Q: What does r2SCAN meta-GGA give for tetragonal Ca$_2$CdAg in P4/mmm?
A: The conventional cell volume is 105.7 Å³ and the number of formula units Z is 1.